When Ta2Si (Pnma) is calculated with DFT (r2SCAN) (remark: metallic, and in good metals electrons carry most of the heat), the ratio of bulk modulus to shear modulus is 1.79, the longitudinal speed of sound is 5.38 km/s, the transverse speed of sound is 3.05 km/s, the vm is 3.39 km/s, the Debye temp. is 398 K and the minimum lattice thermal conductivity is 1.0 W/mK.